Computed values

tetragonal Sc5Sb4S [I4/m] by DFT-r2SCAN -> unit cell volume (Z = 2) 478.0 Å³
SrYGa4 [I-4m2] by MACE-MPA-0 (machine-learned potential) -> unit cell volume (12 atoms) 280.5 Å³